Calculated properties

Task: estimate the r²SCAN+rVV10 result for 22.2Ga2O3·16.7In2O3·33.3SnO2·27.8ZnO glass (remark: a learned potential made the glass).
Answer: density 6.12 g/cm³

Task: estimate the r²SCAN+rVV10 result for CaYBiTe2 [No. 129].
Answer: density 6.47 g/cm³, energy above competing phases 48 meV/atom, cohesive energy 4.27 eV/atom and states at Fermi level 0.05 per eV per atom

Q: What does r²SCAN+rVV10 give for Ga16Ge18Te66 glass (remark: a learned potential made the glass)?
A: The density is 5.39 g/cm³.

Task: estimate the HSE06 result for SrCaZr2O6 [No. 44].
Answer: density 5.024 g/cm³, mean distance to the nearest neighbour 2.149 Å, lattice constant a 5.788 Å, lattice constant b 8.079 Å, lattice constant c 5.742 Å and mean distance from the Zr site to its 6 nearest neighbours 2.091 Å

Task: estimate the r²SCAN result for W2CoB2 [No. 71].
Answer: density 14.65 g/cm³, energy above competing phases -17 meV/atom, cohesive energy 7.03 eV/atom and states at Fermi level 0.47 per eV per atom

Q: What does r²SCAN give for Ag3Pd3GaO8 [C2/m]?
A: The density is 6.76 g/cm³.

Task: estimate the r²SCAN+D4 result for NbTeSe [No. 11].
Answer: density 6.57 g/cm³, energy above competing phases 57 meV/atom and states at Fermi level 0.58 per eV per atom

Q: What does r²SCAN give for TaVTi4Ga2 [I4/mmm]?
A: The density is 7.266 g/cm³, the mean distance to the nearest neighbour is 2.788 Å, the lattice constant a is 5.890 Å, the lattice constant c is 7.414 Å and the mean distance from the Ti site to its 14 nearest neighbours is 2.964 Å.

Q: What does r²SCAN+rVV10 give for 52.2Ta2O5·20.4Sc2O3·23TiO2·4.4La2O3 glass (remark: a learned potential made the glass)?
A: The density is 6.661 g/cm³, the Young's modulus is 105.264 GPa, the mean coordination of the cations is 5.838, the mean bond length is 2.031 Å and the formation energy is -3.255 eV/atom.

Task: estimate the r²SCAN result for MnCo5 [No. 189].
Answer: density 8.60 g/cm³, energy above competing phases 160 meV/atom, cohesive energy 4.39 eV/atom and states at Fermi level 0.71 per eV per atom

Task: estimate the r²SCAN+U result for Ba2NiTe3O12 [No. 166].
Answer: density 5.81 g/cm³ and energy above competing phases 52 meV/atom

Q: What does r²SCAN give for YCu4Si2 [P42/mnm]?
A: The density is 6.60 g/cm³, the energy above competing phases is 55 meV/atom, the cohesive energy is 4.54 eV/atom and the states at Fermi level is 0.32 per eV per atom.

Task: estimate the r²SCAN result for TaV2N3 [No. 157].
Answer: density 7.907 g/cm³, mean distance to the nearest neighbour 1.888 Å, lattice constant a 5.287 Å, lattice constant c 5.636 Å and mean distance from the V site to its 4 nearest neighbours 1.928 Å

Task: estimate the r²SCAN+D4 result for Cd(NH2)I [No. 62].
Answer: density 4.20 g/cm³ and energy above competing phases 21 meV/atom

Task: estimate the r²SCAN+rVV10 result for Ag2CuSbSe4 [No. 121].
Answer: density 5.88 g/cm³, energy above competing phases 58 meV/atom, cohesive energy 3.14 eV/atom and states at Fermi level 0.12 per eV per atom

Q: What does HSE06 give for MgCdHgS3 [C2221]?
A: The density is 4.862 g/cm³, the mean distance to the nearest neighbour is 2.486 Å, the lattice constant a is 5.829 Å, the lattice constant b is 17.41 Å and the lattice constant c is 5.837 Å.

Q: What does r²SCAN+rVV10 give for 63.9Ga2O3·36.1SiO2 glass (remark: a learned potential made the glass)?
A: The density is 4.347 g/cm³, the Young's modulus is 88.905 GPa, the mean coordination of the cations is 4.398, the mean bond length is 1.835 Å and the formation energy is -2.205 eV/atom.

Q: What does r²SCAN give for ThPtAl4 [No. 63]?
A: The density is 7.75 g/cm³, the energy above competing phases is 41 meV/atom, the cohesive energy is 5.08 eV/atom and the states at Fermi level is 0.24 per eV per atom.

Q: What does r²SCAN+rVV10 give for ZrAu2AsP [No. 11]?
A: The density is 11.02 g/cm³, the energy above competing phases is 48 meV/atom, the cohesive energy is 4.63 eV/atom and the states at Fermi level is 0.22 per eV per atom.

Task: estimate the r²SCAN result for KNaSr3Ir8Si8 [No. 107].
Answer: density 8.67 g/cm³, energy above competing phases 17 meV/atom, cohesive energy 5.67 eV/atom and states at Fermi level 0.28 per eV per atom

Q: What does r²SCAN give for La8In [No. 12]?
A: The density is 6.47 g/cm³.

Task: estimate the r²SCAN+rVV10 result for Cs2HgS2 [C2/m].
Answer: density 4.23 g/cm³, energy above competing phases 30 meV/atom and cohesive energy 2.71 eV/atom

Task: estimate the r²SCAN result for Cu3Zn3In [No. 11].
Answer: density 8.27 g/cm³, energy above competing phases 23 meV/atom, cohesive energy 2.73 eV/atom and states at Fermi level 0.26 per eV per atom

Q: What does r²SCAN give for V3PdCu [No. 107]?
A: The density is 7.99 g/cm³, the energy above competing phases is 0 meV/atom, the cohesive energy is 4.53 eV/atom and the states at Fermi level is 0.84 per eV per atom.

Q: What does r²SCAN give for GdTaO3 [No. 38]?
A: The density is 9.90 g/cm³, the energy above competing phases is 51 meV/atom and the cohesive energy is 7.33 eV/atom.

Task: estimate the r²SCAN result for Ba4Hf2C2O7 [No. 123].
Answer: density 6.62 g/cm³ and cohesive energy 6.51 eV/atom

Task: estimate the r²SCAN result for Nb6Co9Sb8 [F-43m].
Answer: density 8.33 g/cm³, energy above competing phases 71 meV/atom and cohesive energy 4.68 eV/atom

Task: estimate the r²SCAN result for U2Ru2Sn [P4/mbm].
Answer: density 13.10 g/cm³, energy above competing phases 13 meV/atom, cohesive energy 5.72 eV/atom and states at Fermi level 0.97 per eV per atom

Task: estimate the r²SCAN result for Sr2SiS4 [No. 11].
Answer: density 3.19 g/cm³, energy above competing phases -61 meV/atom and cohesive energy 4.69 eV/atom
As measured, it has a density of 3.23 g/cm³ (monoclinic, X-ray density).

Task: estimate the r²SCAN result for zirconium tritelluride [No. 129].
Answer: density 6.642 g/cm³, mean distance to the nearest neighbour 2.967 Å, lattice constant a 4.111 Å, lattice constant c 14.02 Å and mean distance from the Zr site to its 6 nearest neighbours 2.983 Å
When ZrTe3 (P21/m) is measured, the density is 6970 kg/m³.

Task: estimate the r²SCAN result for Ti5Ga3 [P63/mcm] (no spin).
Answer: density 5.68 g/cm³, cohesive energy 4.46 eV/atom and states at Fermi level 1.124 per eV per atom

Q: What does r²SCAN+rVV10 give for MgAuInS2 [P21/m]?
A: The density is 6.45 g/cm³, the energy above competing phases is 45 meV/atom, the cohesive energy is 3.82 eV/atom and the states at Fermi level is 0.09 per eV per atom.